Computed values

Formula  Space group  System  Method  Result
monoclinic Ag₃HfF₇  Cm  -  SevenNet-0 (machine-learned potential)  lowest zone-center optical phonon frequency (negative if imaginary) 16.84 cm-1
rhombohedral Sb₃Se₂  R3̄m  -2.4% biaxial strain in the (0001) plane  DFT-LDA  lowest zone-center optical phonon frequency (negative if imaginary) 46.17 cm-1
rhombohedral Hf₂V₃Ni  R3̄m  on the lattice of Ta2V3Ni  GGA-PBEsol  lowest zone-center optical phonon frequency (negative if imaginary) 133.3 cm-1
tetragonal Sc₃Cu₂Zn  P4/mmm  +0.5% uniaxial strain along [110]  MACE-MPA-0 (machine-learned potential)  lowest zone-center optical phonon frequency (negative if imaginary) 89.13 cm-1
trigonal Mg₂STe  P3m1  -3% uniaxial strain along [0001]  PET-OMat-S (machine-learned potential)  lowest zone-center optical phonon frequency (negative if imaginary) 29.48 cm-1
MoS3  Imma  +1% biaxial strain in the (001) plane  CHGNet 0.3.0 (machine-learned potential)  lowest zone-center optical phonon frequency (negative if imaginary) -171.6 cm-1
orthorhombic YSc₄InN₆  Pmmm  -  PET-OMAD-S+D3(BJ) (machine-learned potential)  lowest zone-center optical phonon frequency (negative if imaginary) 111.8 cm-1
tetragonal InGaAl₂Sb₄  P4̄m2  -  PET-OMAD-S+D3(BJ) (machine-learned potential)  lowest zone-center optical phonon frequency (negative if imaginary) 39.44 cm-1; κ_l,avg (300 K) 11.36 W/m-K; in-plane (⊥ c) lattice thermal conductivity at 300 K 12.66 W/m-K; c-axis lattice thermal conductivity at 300 K 8.754 W/m-K; mean κ_lat of the monoisotopic crystal at T = 300 K 11.46 W/m-K